| Formula | Symmetry | Case | Method | Remark | Result |
|---|---|---|---|---|---|
| ScYC | P2₁/m | - | r2SCAN+rVV10 | metallic, and in good metals electrons carry most of the heat | K/G 2.06; longitudinal wave velocity 5.44 km s⁻¹; transverse elastic wave velocity vt 2.96 km s⁻¹; Debye sound velocity vD 3.30 km s⁻¹; Debye temperature TD 359 K; κ_min 0.85 W/(m·K) |
| Sn₂InMg₂ | P4/mbm | - | r2SCAN | - | lightness (L*) 92; CIE 1976 a* coordinate 0.00; b* coordinate in CIELAB colour space 1; CIELAB chroma C* 1 |
| Zr₂NiS₄ | Cm | temperature: 300 K | r2SCAN | - | lattice thermal conductivity (kL) 10 W/(m·K); lattice thermal conductivity κl in the absence of isotopic disorder 10 W/(m·K); lattice contribution to the thermal conductivity with 100 nm grains 4.9 W/(m·K); lattice contribution to the thermal diffusivity 5.2 mm²/s; heat capacity at constant volume (Cv) 1.92 MJ/(m³ K); heat-capacity-weighted relative anharmonic linewidth (% of phonon frequency) 1.3 |
| AlNa₃B₄O₉ | P2₁/m | - | r2SCAN | - | energy separation between the two highest valence bands 0.06 eV |
| GaPd₂Sc | Cmcm | - | PBEsol | - | bulk modulus K 138 GPa |
| Cu₂Ba₂Te₂Se | C2/m | - | r2SCAN | - | volume per atom 33.0 A^3/atom |
| Tl2ZrCl4Br2 | C2/m | - | HSE06 | - | calculated widest band gap in the vicinity of the Fermi level 4.163 eV; calculated energy of the lowest unoccupied state relative to the highest occupied state 4.163 eV |
| amorphous PrScO₃ on a GaN substrate | - | - | r2SCAN with hybrid band edges | a learned potential made the glass; 4f levels left out | hole injection barrier 0.665 eV |